crystal & symmetry & theory & result \\
\hline
Fe2Al3Si3 & P21/c & DFT (r2SCAN) & volume of the unit cell 831.4 Å³; number of formula units Z 8 \\
TbBr$_3$ & P6$_3$/mmc & r2SCAN+rVV10 & unit cell volume 300.7 Å³; number of formula units Z 2; volume per atom 37.59 Å³ \\